Calculations on TiZrN₂ in R-3m, #166 with DFT (PBEsol) yield a unit cell volume (hexagonal axes, 12 atoms) of 126.7 Å³ and a volume per atom of 10.56 Å³.

Calculations on ZnCu₄Zr in F-43m, #216 with DFT (r2SCAN) yield a unit cell volume of 325.4 Å³ and a number of atoms in the cell of 24.

Calculations on Fe₁₂BaO₁₉ in P6₃/mmc, #194 with r2SCAN+U yield a unit cell volume (64 atoms) of 702.1 Å³.

Calculations on NbRh3 in Pm-3m with rev-vdW-DF2 yield a unit cell volume of 58.04 Å³ and a number of formula units Z of 1.

Calculations on BiZr₂Te in P2₁/c, #14 with r2SCAN+rVV10 yield a unit cell volume of 405.8 Å³ and a number of atoms in the cell of 16.

With DFT (r2SCAN), we obtain for GaLiSTe in I2₁2₁2₁, #24 a unit cell volume (Z = 4) of 391.8 Å³.

With DFT (PBEsol), we obtain for Rb4Sn3GeSb2Bi2 in Cm a unit cell volume of 904.6 Å³, a number of atoms in the cell of 24 and a volume per atom of 37.69 Å³.

Calculations on Na2Al2As2O7 in P-3m1 with r2SCAN+rVV10 yield a unit cell volume (Z = 1) of 190.7 Å³.